At the r2SCAN+U level, MnFeSi2O6 (C2/c) (at 300 K) shows a κ-weighted median phonon group velocity for transport along the most conductive direction of 2.5 km/s and a median relaxation time of heat-carrying phonons along the highest-κ direction of 3.0 ps.
According to r²SCAN, LiAu₃Sn₄ (P6₃mc, No. 186) has a plasma frequency of 4.64 eV, an rms band velocity at the Fermi level of 8.50 ×10⁵ m/s, an interconnect figure of merit ρλ of 20.0 ×10⁻¹⁶ Ω m², a minimum plasma energy ħω_p of 3.58 eV, a maximum plasma frequency of 5.09 eV and a ρλ along the most favorable axis of 16.5 ×10⁻¹⁶ Ω m².
At the r²SCAN level, Cu₃In₂(PO₄)₄ (P2₁/c, No. 14) shows a maximum phonon frequency of 1195 cm^-1, a highest zone-centre LO frequency of 1195 cm^-1, an arithmetic mean of the phonon frequencies of 469 cm^-1, a first-moment Debye temperature of 899 K, a width of the largest phonon bandgap of 212 cm^-1 and a zero-point vibrational energy (ZPVE) of 87.1 meV atom⁻¹.
According to PBEsol+DMFT, Ti₂MoCu (Fm3̄m, No. 225) has a largest paramagnetic-state d-shell local moment at long times of 0.107 Bohr magnetons, a maximum equal-time d-shell moment of 1.699 Bohr magnetons and a quasiparticle mass enhancement of 1.129.
At the HSE06 level, La3AlO6 (Cmc21) shows a theoretical energy band gap of 5.80 eV.
According to r²SCAN, Zn₂Al₂S₅ (P2₁, No. 4) has a C46 of -0.1 GPa.
According to r2SCAN+rVV10, BaCdSbI (R3̄m, No. 166) has a d_NN(Cd–Sb) of 2.92 angstrom and a d_NN(Ba–I) of 3.40 angstrom.
According to r²SCAN, Zr₂CuP (P2₁/m, No. 11) has a C46 of 12.9 GPa.
At the r²SCAN level, the ErAgPb(101̄0) surface (P6̄2m, No. 189) (ErAgPb termination above Ag and, on the other side, Ag termination above Pb) shows an average surface formation energy of 1.10 J m⁻² and a mean tensile surface stress τ (in-plane average) of 0.9 N/m.
According to r2SCAN+rVV10 with HSE06 band edges, I vacancy in RbMgAsI6 (P312) has a zero-phonon transition energy for electron capture by the q = +1 defect of 1.67 eV and a classical electron capture barrier ΔE_b (initial charge +1) of 0.04 eV.
According to r²SCAN, the (110) surface of Rb2LiAlH6 (Fm-3m) (11.3 Å film) has a conduction band minimum below the vacuum level of 1.71 eV.
At the r2SCAN+U level, vanadium(III) oxyfluoride (P2₁/c, No. 14) shows an average V Bader charge of 1.99 e, an average O Bader charge of -1.19 e and an average F Bader charge of -0.80 e.
According to r²SCAN, Y₄Ru₂CuZn (R3̄m, No. 166) has an average interband contribution to Im(ε) in the 800–2500 nm range of 28.
According to rev-vdW-DF2, TaNbSe (P4/nmm, No. 129) has a formation enthalpy of -0.53 eV per atom.
According to r2SCAN with HSE06 band edges, an Al substitutional on Mg in LaMg₂NbN₄ (Pmn2₁, No. 31) (remark: further charges may be stable) has a number of singly occupied orbitals in the +1 charge state of 0.00 and a number of singly occupied orbitals in the 0 charge state of 1.
According to r2SCAN+rVV10, SrY₂Te₄ (P2/m, No. 10) has a compression modulus of 34 GPa.
According to r2SCAN+rVV10, Sr2CdBiSb (Cmc21) has a m_h* along c of 0.20 mₑ, a hole effective mass along the a axis of 0.58 mₑ and an effective hole mass parallel to b of 0.66 mₑ.
At the AMSET without the carriers' screening of phonons (r2SCAN's bands fitted to HSE06's, with spin-orbit coupling) level, YCuTe2 (P3m1) (temperature: 900, bands: hse06, carriers: holes, doping: 19) shows a thermoelectric power from AMSET for 10¹⁹ holes/cm³ at 900 K of 372 uV/K, a maximum p-type power factor at 900 K from AMSET of 18.2 μW/(cm K²), a p-type PF_max (AMSET, best axis, 900 K) of 18.6 μW/(cm K²), a thermoelectric power factor (PF) anisotropy ratio, best/worst axis, with hole doping optimized for the best axis (AMSET, T = 900 K) of 1.1 and a peak p-type ZT at 900 K with an assumed lattice thermal conductivity of 0.88.
At the LDA level, AlB2-type scandium diboride (+1.6% (0001) biaxial strain) shows a theoretical energy band gap of 0.00 eV. As measured, unstrained ScB2 (P6/mmm) has a band gap of 0 eV (a metal, no gap).
At the r²SCAN level, Si (I-43m) (remark: signs depend on the cell's orientation) shows an electronic part of the linear electro-optic coefficient r41 of 0.65 pm/V.
According to r2SCAN+rVV10, BiUTe (P4/nmm, No. 129) has a reflectivity for light of wavelength 450 nm of 37 %, a reflectivity for light of wavelength 550 nm of 33 %, a reflectivity for light of wavelength 633 nm of 33 % and a reflectivity for light of wavelength 650 nm of 35 %.
According to r2SCAN+rVV10, Ba6PSe2Cl3 (C2/m) has an average interband contribution to Im(ε) in the 800–2500 nm range of 0.22.
At the r2SCAN+D3(BJ) level, InSbSeTe₂ (R3m, No. 160) (P = 6 GPa) shows a volume per atom of 26.6 Å^3/atom.
At the r²SCAN level, Ti₂Rh₅Pt (Pbam, No. 55) shows a d_NN(Ti–Rh) of 2.67 angstrom, a nearest-neighbour Rh–Rh distance of 2.70 angstrom and a d_NN(Rh–Pt) of 2.71 angstrom.
According to HSE06, Mn₆O₅F₇ (P1, No. 1) has a theoretical minimum direct band gap of 2.04 eV.
According to r2SCAN with HSE06 band edges, In vacancy in AgIn(SO4)2 (C2/m) (remark: further charges may be stable) has a zero-phonon transition energy for electron capture by the q = -2 defect of 1.79 eV, a Franck–Condon shift for electron capture at charge -2 of 0.92 eV, an average phonon energy ⟨ħω⟩ for electron trapping at a defect of charge -2 of 82 meV, a classical electron capture barrier ΔE_b (initial charge -2) of 0.21 eV, a luminescence peak if a centre of charge -2 captures an electron radiatively of 0.87 eV and a FWHM at 300 K of the luminescence from electron capture by a centre of charge -2 of 0.67 eV.
According to r²SCAN, Zn₂SiO₅ (Imm2, No. 44) has a compression modulus of 100 GPa.
According to HSE06, magnesioferrite (magnesium ferrite) has a theoretical minimum direct band gap of 2.93 eV.
According to r2SCAN shifted to the HSE06 gap, LiFePuO₆ (P4₂nm, No. 102) has a long-wavelength limit of the optical refractive index n_∞ of 2.63, an optical dielectric constant of 6.90, a real refractive index (589 nm) of 2.99, a long-wavelength Δn of 0.188, a 589 nm birefringence of 0.074 and a threshold energy for direct absorption of 1 per micrometer of 2.49 eV.
At the r²SCAN level, lithium permanganate (Cmcm, No. 63) (T/K = 300) shows a frequency at which the normalised accumulated lattice thermal conductivity reaches 50% of 69 cm^-1 and a frequency at which the normalised accumulated lattice thermal conductivity reaches 90% of 140 cm^-1.
According to r²SCAN, Sr3Ir2Ga3 (Cmcm) has a density of states at the Fermi level of 0.62 per eV per atom.
At the r²SCAN level, Li₂Pb (Cmcm, No. 63) shows a minimum optical phonon frequency ω_min at the Γ point (imaginary modes negative) of 27.60 cm^-1.